Formula  Symmetry  Theory  Coefficient of linear expansion at 300 K averaged over the three principal axes [ppm/°C]  Macroscopic Grüneisen parameter at 300 K  Molar heat capacity at constant pressure and 300 K [J/(mol K)]  S_298.15 [J/(mol K)]  experimental value
EuGe2-type CaSi2  P-3m1  PET-OMAD-S (machine-learned potential)  12.42  1.069  67.38  84.27  -
Cu<sub>3</sub>In<sub>2</sub>RhO<sub>6</sub>  C2/m  PET-OMAD-S (machine-learned potential)  7.214  1.134  239.0  273.0  -
In<sub>2</sub>BiP  P-4m2  DFT-PBEsol  4.854  0.546  95.12  168.40  -
HfGeO4  I41/a  DFT-PBEsol  4.368  1.042  108.72  101.16  -
ScInNb<sub>2</sub>O<sub>8</sub>  P2  PET-OMAD-S (machine-learned potential)  4.205  0.772  229.9  222.4  -
zincblende magnesium telluride (MgTe)  -  DFT-PBEsol  3.587  0.337  47.00  77.76  MgTe (hexagonal, P63mc): standard entropy = 74.5 J/(mol K) (298 K)
A15 V3Au  Pm-3n  DFT-PBEsol  7.840  1.715  98.48  125.56  -
Sn<sub>3</sub>PbTe<sub>4</sub>  Pm-3m  PET-OMAD-S (machine-learned potential)  21.75  2.118  205.28  414.80  -